Simulation summary

1. Sr2RuH6 (Fm-3m): HSE06 cell volume (36 atoms) 435.8 Å³, volume per atom 12.11 Å³
2. ScNiGa (P63/mmc): PBEsol cell volume V 91.13 Å³, number of formula units Z 2, volume per atom 15.19 Å³
3. HgSn2Ge4SiAs2 (I-4m2): r2SCAN unit-cell volume 518.8 Å³, number of formula units Z 2
4. H2CdSiO4 (Pm): LDA conventional cell volume 63.82 Å³, number of formula units Z 1, volume per atom 7.977 Å³
5. BaMgAgGa (R3m): r2SCAN unit cell volume (hexagonal axes, Z = 3) 340.8 Å³
6. NbW3 (Fm-3m): r2SCAN volume of the unit cell (Z = 4) 261.0 Å³
7. silicon dioxide (I41/amd): non-SCC DFTB (tight binding) volume of the conventional unit cell 98.16 Å³, number of formula units Z 4, volume per atom 8.180 Å³
8. AlSbOF4 (P21): r2SCAN unit cell volume (Z = 2) 191.7 Å³
9. BeCu2SiS4 (I-4): LDA unit cell volume (16 atoms) 252.4 Å³
10. Mo3Fe3In2 (R-3m): MACE-MPA-0 (machine-learned potential) cell volume V (hexagonal axes, 24 atoms) 364.5 Å³
11. SrPb2Se3 (C2/m): HISS unit cell volume (12 atoms) 357.3 Å³, volume per atom 29.77 Å³
12. La2Mn2O3Te2 (Immm): PBEsol unit cell volume (18 atoms) 341.8 Å³
13. lanthanum scandate (R3c): PET-MAD-S 1.6 (machine-learned potential) cell volume (hexagonal axes) 400.8 Å³, number of atoms in the cell 30
14. Ta2Fe3Ga (P63/mmc): r2SCAN conventional cell volume 163.9 Å³, number of formula units Z 2
15. NiAlP (F-43m): PBEsol volume of the unit cell (12 atoms) 159.9 Å³
16. beryllium sulphate (I-4): PET-OMat-S+D3(BJ) (machine-learned potential) volume of the unit cell 139.6 Å³, number of atoms in the cell 12, volume per atom 11.63 Å³
17. BaTiSe3 (P63/mmc): r2SCAN unit cell volume 262.8 Å³, number of atoms in the cell 10, volume per atom 26.28 Å³
18. YbCuGe (P63/mmc): r2SCAN cell volume V (Z = 2) 114.9 Å³
19. Cd2SnSiAs4 (Aem2): PET-OMAD-S (machine-learned potential) unit cell volume 828.8 Å³, number of atoms in the cell 32
20. Ag2VF6 (P-3m1): PBE+D3(BJ) conventional cell volume (Z = 1) 172.0 Å³
21. MnNiRhGe (F-43m): r2SCAN conventional cell volume (Z = 4) 208.6 Å³
22. Ag2ZnI4 (Aem2): GFN1-xTB (tight binding) volume of the unit cell 1003 Å³, number of atoms in the cell 28
23. Cd2MgBr6 (P-3m1): PBE unit cell volume (9 atoms) 280.7 Å³
24. Cd8SeTe7 (Pmm2): r2SCAN+D4+SOC unit cell volume 543.4 Å³, number of formula units Z 1
25. lithium metaaluminate (I41/amd): PBEsol unit cell volume (Z = 4) 125.1 Å³, volume per atom 7.818 Å³
26. sulfur mononitride (Cmc21): r2SCAN unit cell volume (8 atoms) 153.4 Å³
27. La2MgZn4Ge3 (P-4m2): r2SCAN volume of the conventional unit cell (Z = 1) 200.0 Å³, volume per atom 20.00 Å³
28. Sc2Mg3Zn3 (R3m): r2SCAN cell volume (hexagonal axes) 445.0 Å³, number of formula units Z 3
29. Na2SbB3O8 (P21/c): r2SCAN unit cell volume (Z = 4) 617.7 Å³
30. TlAgIrF6 (C2): r2SCAN unit cell volume (18 atoms) 334.6 Å³
31. Rh5Ge (C2/m): PBEsol volume of the unit cell 162.9 Å³, number of atoms in the cell 12
32. Mg2HgZnTe4 (R3m): PET-OMat-S (machine-learned potential) conventional cell volume (hexagonal axes) 811.9 Å³, number of atoms in the cell 24